First-principles data

We ran r²SCAN on NaY3SiS7 (space group #173) and found that its C11 is 120 GPa, its C12 is 38.1 GPa, its C13 is 55.4 GPa, its C33 is 78.3 GPa and its C44 is 45.5 GPa. When a film of rhombohedral LiRhO2(10-14) on cubic SrF2(110) is calculated with r2SCAN+rVV10 with HSE06 band edges, the valence band lineup (LiRhO2 measured from SrF2) is 4.32 eV and the conduction band lineup (LiRhO2 measured from SrF2) is -1.37 eV. We ran PBEsol on La3Y5ScGa6 intermetallic (space group #22) and found that its atomic volume is 25.8 Å³/atom. We ran r²SCAN on Ca2RhSi3 (space group Fmmm) and found that its spectral width of the hyperbolic regime is 0.50 eV and its average interband dielectric loss factor ε″ over the 800–2500 nm band is 27. When TmCuSn intermetallic (space group #194) is calculated with r²SCAN, the real part of the dielectric function at 633 nm is -5.9 and the dielectric loss factor ε″ at 633 nm wavelength is 18. We ran r2SCAN+rVV10 on Fr4HgBi2 (space group R-3m) and found that its energy above the hull (EAH) is 0.0 meV per atom, its volumetric mass density is 6.21 g/cc and its formation enthalpy with spin-orbit coupling is -0.499 eV per atom. When the (10-10) surface of Co2Ni2Cu (space group P-3m1) (8.5 Å film) is calculated with PBEsol, the net magnetic moment μ is 0.92 μ_B/atom. When K3NpPu3Se8 (potassium neptunium plutonium selenide) (space group #166) is calculated with r2SCAN+rVV10, the CBM effective mass is 3.90 mₑ. We ran G0W0 from r2SCAN on V2W8Mo2O35 (space group P-1) and found that its computed E_g (G0W0) is 2.73 eV. When CaAgAsO4 (space group #82) is calculated with HSE06, the atomic volume is 18.2 Å³/atom. We ran r²SCAN on Ba2Ni5Ge4 (space group C2/m) and found that its net magnetic moment μ is 0.00 μ_B/atom. When PrSBr (space group P21/c) is calculated with r2SCAN+rVV10 (remark: 4f levels left out), the energy above the hull (EAH) is 0.0 meV per atom and the volumetric mass density is 4.88 g/cc. As measured, it has a density of 4.96 g/cm³ (β, monoclinic, X-ray density). When BaMgH4 (barium magnesium hydride) (space group #63) is calculated with r²SCAN, the first-stage gravimetric H2 release capacity is 0.61 %. When Y2In3Al3 intermetallic (space group #47) is calculated with r²SCAN, the interband part of Im ε(ω) at a photon energy of 3 eV is 13 and the interband part of Im ε(ω) at a photon energy of 5 eV is 8.4. We ran r²SCAN on Ta2Ni9Zn intermetallic (space group #123) and found that its optical reflectivity R at 450 nm is 62 %, its optical reflectivity R at 550 nm is 63 %, its optical reflectivity R at 633 nm is 60 % and its optical reflectivity R at 650 nm is 61 %. When W3Mn intermetallic (space group #225) is calculated with r²SCAN, the atomic volume is 15.1 Å³/atom. When p-type transport in Al2GeSe (space group #122) is calculated with HSE06 + SOC, the thermopower at room temperature for a doping level of 1e+18 cm⁻³ is 621 μV K⁻¹, the thermopower at room temperature for a doping level of 1e+19 cm⁻³ is 423 μV K⁻¹, the thermopower at room temperature for a doping level of 1e+20 cm⁻³ is 234 μV K⁻¹ and the thermopower at room temperature for a doping level of 1e+21 cm⁻³ is 78 μV K⁻¹. When MgIn2Te4 (space group R-3m) (at 300 K) is calculated with r2SCAN+rVV10, the median heat-carrier speed in the most thermally conductive direction is 1.2 km/s and the median lifetime of heat-carrying phonons along the direction of highest thermal conductivity is 22 ps. When Ti3Ru3GeSi2 (space group #189) is calculated with HSE06, the computed E_gap is 0.00 eV. We ran r²SCAN on TmMoO4Br (space group #12) and found that its volumetric mass density is 5.67 g/cc and its formation energy ΔE_cp relative to the most competing phases is 8 meV per atom. We ran r2SCAN+rVV10 and r2SCAN on ZrTe5 (zirconium telluride) (space group #8) and found that its phonon frequency ω of the mode with the highest Raman intensity is 80 cm-1, its % of total integrated Raman intensity in the dominant peak is 39, its scattering efficiency per unit path length and solid angle of the strongest Raman peak is 620000 ×10⁻⁹ per cm per sr, its Raman scattering efficiency dS/dΩ summed over all modes is 1.6e+06 ×10⁻⁹ per cm per sr and its Tr(ε_∞)/3 is 21.57. We ran PBEsol on ScAl2Ga2N5 (scandium aluminum gallium nitride) (space group #5) (remark: doubtful: it relaxed to a cell whose proportions differ from the given one's by over 8%) and found that its hole eff. mass (directional harmonic avg.) is 1.730 mₑ and its configurational energy relative to the ordered Imm2 structure containing 40% unlike pairs is 4.338 meV per atom. When V6WAl2 intermetallic (space group #162) is calculated with r²SCAN, the ⟨q_Bader⟩(V) is 0.25 e, the ⟨q_Bader⟩(W) is -0.94 e and the ⟨q_Bader⟩(Al) is -0.28 e. We ran r2SCAN+rVV10 on Sn-119 Mossbauer data on SnSbAsSe (space group #160) and found that its Sn Mössbauer shift δ (w.r.t. CaSnO3 or SnO2) is 3.03 mm/s, its Sn quadrupole splitting is 1.29 mm/s, its principal component of the electric field gradient at the tin site is -15.5 ×10²¹ V/m² and its asymmetry parameter η of the Sn EFG tensor is 0.00.